Computed values

Calculations on In₅LaZn (P4/mmm) with r²SCAN yield an interband ε2 (0.5 eV) of 138, an interband ε2 (0.75 eV) of 76, an interband ε2 (1 eV) of 46, an interband ε2 (1.25 eV) of 33, an interband ε2 (1.5 eV) of 25 and an interband ε2 (2 eV) of 19. With r²SCAN, we obtain for Cu₃RhSr₄ (Pmm2) an interband ε2 (3 eV) of 7.5 and an interband ε2 (5 eV) of 2.5. With r²SCAN, we obtain for Zr3Co2AuAl3 (P-62m) an interband ε2 (3 eV) of 15 and an interband ε2 (5 eV) of 9.3.